| crystal | space group | case | theory | remark | result |
|---|---|---|---|---|---|
| tetragonal ZnPt6Ti | P4/mmm | - | r2SCAN | - | bare intraband plasma frequency ħω_p 4.57 eV; lowest principal unscreened plasma frequency 4.39 eV; lowest plasmon excitation energy 21.10 eV; percentage of solar radiation absorbed by an opaque slab 37 %; T_lum (film thickness 10 nm) 9 %; width of the hyperbolic region 0.00 eV |
| orthorhombic Ga2Ni3Fe3 | Pmmm | - | r2SCAN | - | main component Vzz of the EFG tensor at Ga -1.38 ×10²¹ V/m²; asymmetry parameter η of the Ga EFG tensor 0.76; Ga quadrupolar coupling magnitude 5.70 MHz; frequency of the uppermost Ga NQR line 3.11 MHz |
| monoclinic SnBa3P3 | P2_1/c | Sn-site vacancy (VSn) | r²SCAN+rVV10 with HSE06 band edges | further charges may be stable | spectral width of the emission at T = 300 K (h⁺ capture, initial q = -3) 0.29 eV |
| monoclinic ordered In0.25Al0.625Ga0.125Te0.5S0.5 | Cm | - | HSE06+D3 | - | crystallographic density Dx 4.073 g/cm3; mean nearest-neighbour distance 2.515 Å; a 34.35 Å; lattice parameter b 3.872 Å; c-axis length 6.705 Å; β (conventional cell) 101.2 ° |
| cubic Mn2NbTi | Fm-3m | - | r2SCAN | - | real dielectric function ε1(633 nm) 19; absorptive part ε2 of the complex permittivity for 633 nm light 28 |
| cubic K3Sb | Fm-3m | Sm on K's site, site 8c at 0.25 0.25 0.25, in the growth that favours it most | r²SCAN+rVV10 with HSE06 band edges | further charges may be stable | formation energy E_f of the defect with charge +2 for a Fermi level at the top of the valence band -1.56 eV; formation energy E_f of the defect with charge +1 for a Fermi level at the top of the valence band -0.14 eV; formation energy E_f of the defect with charge 0 for a Fermi level at the top of the valence band 1.31 eV |
| rhombohedral Sr2CaB2O6 | R-3m | - | r2SCAN | - | main component Vzz of the EFG tensor at O -4.76 ×10²¹ V/m²; asymmetry parameter η of the O EFG tensor 0.82; O quadrupolar coupling magnitude 2.94 MHz; frequency of the uppermost O NQR line 0.802 MHz |
| tetragonal BeZnTe2 | I-42d | (110) slab, sites: 1 | the study of adsorption in the RPA (on RPBE's orbitals and r²SCAN+rVV10's structures) | - | CO adsorption energy (RPA) -0.40 eV |
| tetragonal AgCoTi6 | I4/mmm | - | AM05 | - | average DOS within approximately ±0.2 eV of the Fermi level 1.098 states/eV per atom |
| Cu4Te5S | Pmmn | (011) surface | r2SCAN | - | surface energy γ 0.25 J/m^2 |
| orthorhombic CuHf4Si3 | Pmm2 | - | r2SCAN | - | Hf-5d N(EF) per eV per Hf atom 0.76; Cu-3d N(EF) per eV per Cu atom 0.16; Si-3p N(EF) per eV per Si atom 0.094 |
| monoclinic BiBa3 | P2_1/m | - | r²SCAN+rVV10 | - | volume 52.7 Å³/atom |